DFT results

According to r2SCAN meta-GGA, ScTi (Pmmn) has an energy above hull of 78 meV/atom, a cohesive energy of 4.28 eV/atom, a states at Fermi level of 0.92 per eV per atom, an unenhanced Sommerfeld coefficient of 4.32 mJ/(mol K²) and a density of 3.69 g/cm³.

According to harmonic phonons in HSE06 (as a correction to r2SCAN's), scheelite ScVO4 (element: O) has a ratio of the lowest phonon gap's upper edge to its lower (1 if there is no gap) by HSE06 of 1.3, a zero-point energy by HSE06 of 75.6 meV per atom, a vibrational entropy at 298 K by HSE06 of 100.8 J/(mol K), a harmonic heat capacity at 298 K by HSE06 of 108.0 J/(mol K), a mean frequency of O's phonons by HSE06 of 453 cm⁻¹ and a mean force constant of O by HSE06 of 244 N/m.

According to r2SCAN meta-GGA, Hf2RuGa3 (P63/mmc) has an energy above hull of 25 meV/atom, a cohesive energy of 5.17 eV/atom, a states at Fermi level of 0.59 per eV per atom, an unenhanced Sommerfeld coefficient of 8.34 mJ/(mol K²), a density of 11.32 g/cm³ and a formation energy with spin-orbit coupling of -0.582 eV/atom.

At the r2SCAN+rVV10 level, amorphous AsTeSe (atomic ratio As:Te:Se = 32:42:26) (remark: a learned potential made the glass) shows a vibrational entropy at 300 K of 5.56 k_B per atom and a zero-point energy of 21.8 meV/atom.

At the r2SCAN meta-GGA level, Ni2Pt6Ge (C2/m) shows an energy above hull of 53 meV/atom, a cohesive energy of 5.42 eV/atom, a states at Fermi level of 0.73 per eV per atom, an unenhanced Sommerfeld coefficient of 15.48 mJ/(mol K²), a density of 17.49 g/cm³ and a formation energy with spin-orbit coupling of -0.154 eV/atom.

At the PBEsol+DMFT level, the (100) Co3Si surface (Pmmn) (5.9 Å thin film) shows an electronic heat capacity coefficient γ of 62.24 mJ/(mol K²).

At the PBEsol+DMFT level, SmNi2P2 (Fmmm) ((001)-plane biaxial strain: +3%, cell clamped out of plane) shows an electronic heat capacity coefficient γ of 4.730 mJ/(mol K²).

At the r2SCAN meta-GGA level, YSc2Ni (Pnma) shows an energy above hull of 23 meV/atom, a cohesive energy of 4.44 eV/atom, a states at Fermi level of 0.67 per eV per atom, an unenhanced Sommerfeld coefficient of 6.36 mJ/(mol K²) and a density of 4.37 g/cm³.

According to r2SCAN meta-GGA, CuAg6 (C2/m) has an energy above hull of 49 meV/atom, a cohesive energy of 2.97 eV/atom, a states at Fermi level of 0.27 per eV per atom, an unenhanced Sommerfeld coefficient of 4.41 mJ/(mol K²) and a density of 10.23 g/cm³.

According to a learned potential, harmonic, at constant volume, on a structure that the potential relaxed and DFT didn't, VO2F (Cc) has a harmonic heat capacity at 298 K by a learned potential of 72.8 J/(mol K).

According to r2SCAN meta-GGA, Ba3In2O6 (I4/mmm) has a bulk modulus at 0 K of 97 GPa, a bulk modulus at 300 K of 94 GPa, a heat capacity at constant pressure at 300 K of 245 J/(mol K) and a specific heat at 300 K of 0.333 J/(g K).

At the r2SCAN, harmonic level, ZrTa2N (I4/mmm) shows a ratio of the lowest phonon gap's upper edge to its lower (1 if there is no gap) by r2SCAN of 1.86, a zero-point energy by r2SCAN of 45.5 meV per atom and a vibrational entropy at 298 K by r2SCAN of 110.8 J/(mol K).

At the r2SCAN+rVV10 level, amorphous Si–Sr–Na–O (22.5 at.% Si, 9.8 at.% Sr, 8.6 at.% Na and 59.1 at.% O) (remark: a learned potential made the glass) shows a vibrational entropy at 300 K of 2.25 k_B per atom and a zero-point energy of 85.0 meV/atom.

At the r2SCAN meta-GGA level, Sc2Co2AgZn5 (P4/mbm) shows an energy above hull of 94 meV/atom, a cohesive energy of 2.95 eV/atom, a states at Fermi level of 0.49 per eV per atom, an unenhanced Sommerfeld coefficient of 11.5 mJ/(mol K²) and a density of 7.02 g/cm³.

According to PBEsol+DMFT, CrIr (P4/mmm) has an electronic heat capacity coefficient γ of 5.760 mJ/(mol K²).

At the PBEsol+DMFT level, SnMoS4 (Cm) shows an electronic heat capacity coefficient γ of 4.794 mJ/(mol K²).

At the PET-OMAD-S (machine-learned potential) level, Al2CS (I-42d) shows a lowest optical phonon at the zone centre (negative if imaginary) of 181.8 cm⁻¹, a mean linear thermal expansion coefficient at 300 K of 3.830 10⁻⁶/K, a mean Grüneisen parameter at 300 K of 0.642, a heat capacity at constant pressure at 300 K of 74.00 J/(mol K) and an entropy at 298.15 K of 67.20 J/(mol K).

According to r2SCAN, quasi-harmonic to first order, at constant pressure, with the electrons' part, if any, Ti3Zn2O (P4132) has a heat capacity at constant pressure at 300 K by r2SCAN of 136.8 J/(mol K).

At the r2SCAN, harmonic level, orthorhombic BeSiN2 shows a ratio of the lowest phonon gap's upper edge to its lower (1 if there is no gap) by r2SCAN of 1, a zero-point energy by r2SCAN of 117.5 meV per atom and a vibrational entropy at 298 K by r2SCAN of 28.4 J/(mol K).

At the r2SCAN meta-GGA level, Mg16WAl12 (R3m) shows an energy above hull of 84 meV/atom, a cohesive energy of 2.67 eV/atom, a states at Fermi level of 0.35 per eV per atom, an unenhanced Sommerfeld coefficient of 24.1 mJ/(mol K²), a density of 2.67 g/cm³ and a formation energy with spin-orbit coupling of 0.038 eV/atom.

According to r2SCAN meta-GGA, Bi2MgO6 (P42/mnm) has an isochoric heat capacity (50 K) of 27.9 J/(mol K), an isochoric heat capacity (100 K) of 72.9 J/(mol K), an isochoric heat capacity (200 K) of 138.6 J/(mol K), an isochoric heat capacity (298 K) of 173.7 J/(mol K), an isochoric heat capacity (600 K) of 208.8 J/(mol K) and an isochoric heat capacity (1000 K) of 218.7 J/(mol K).

According to r2SCAN meta-GGA, TaFeRh6 (P4/mmm) has an energy above hull of 15 meV/atom, a cohesive energy of 6.03 eV/atom, a states at Fermi level of 0.62 per eV per atom, an unenhanced Sommerfeld coefficient of 11.76 mJ/(mol K²), a density of 12.68 g/cm³ and a formation energy with spin-orbit coupling of -0.369 eV/atom.

According to r2SCAN meta-GGA, Y2NiIr3Ge4 (P-4m2) has an energy above hull of 61 meV/atom, a cohesive energy of 5.74 eV/atom, a states at Fermi level of 0.45 per eV per atom, an unenhanced Sommerfeld coefficient of 10.7 mJ/(mol K²), a density of 10.51 g/cm³ and a formation energy with spin-orbit coupling of -0.759 eV/atom.

At the PBEsol+DMFT level, VW2N3 (Cm) shows an electronic heat capacity coefficient γ of 9.750 mJ/(mol K²).

According to r2SCAN meta-GGA, Y6RhCu5 (Cmmm) has an energy above hull of 23 meV/atom, a cohesive energy of 4.47 eV/atom, a states at Fermi level of 0.65 per eV per atom, an unenhanced Sommerfeld coefficient of 18.4 mJ/(mol K²) and a density of 6.40 g/cm³.

At the PBEsol+DMFT level, WMo2O8 (P-3m1) shows an electronic heat capacity coefficient γ of 8.00 mJ/(mol K²).

According to PBEsol+DMFT, Sc4RhCo2Hg (R-3m) (+1.2% isotropic strain within the (0001) plane) has an electronic heat capacity coefficient γ of 16.736 mJ/(mol K²).

At the PBEsol+DMFT level, Ti5Ga (Cmmm) shows an electronic heat capacity coefficient γ of 24.216 mJ/(mol K²).

According to r2SCAN+rVV10, La4Sb2AsSe (P2/m) has an energy above hull of 17 meV/atom, a cohesive energy of 5.34 eV/atom, a states at Fermi level of 0.28 per eV per atom, an unenhanced Sommerfeld coefficient of 5.36 mJ/(mol K²), a density of 6.24 g/cm³ and a formation energy with spin-orbit coupling of -1.804 eV/atom.

At the r2SCAN meta-GGA level, Zr2Ni2AlSb (I-42d) shows a vibrational entropy (50 K) of 9.6 J/(mol K), a vibrational entropy (100 K) of 46.2 J/(mol K), a vibrational entropy (200 K) of 118.8 J/(mol K), a vibrational entropy (298 K) of 171.6 J/(mol K), a vibrational entropy (600 K) of 271.8 J/(mol K) and a vibrational entropy (1000 K) of 347.4 J/(mol K).

According to r2SCAN meta-GGA, Sr8Mg (I4/mmm) has an energy above hull of 53 meV/atom, a cohesive energy of 1.75 eV/atom, a states at Fermi level of 1.10 per eV per atom, an unenhanced Sommerfeld coefficient of 23.31 mJ/(mol K²) and a density of 2.60 g/cm³.

At the r2SCAN meta-GGA level, Ca4Au5Zn3 (Pm) shows an energy above hull of 1 meV/atom, a cohesive energy of 3.18 eV/atom, a states at Fermi level of 0.49 per eV per atom, an unenhanced Sommerfeld coefficient of 13.9 mJ/(mol K²), a density of 8.66 g/cm³ and a formation energy with spin-orbit coupling of -0.706 eV/atom.